DFT results

Q: What does DFT-r2SCAN give for Mo3WNb (space group #63)?
A: The mean Nb–neighbor distance (8 nearest neighbors) is 2.763 angstrom.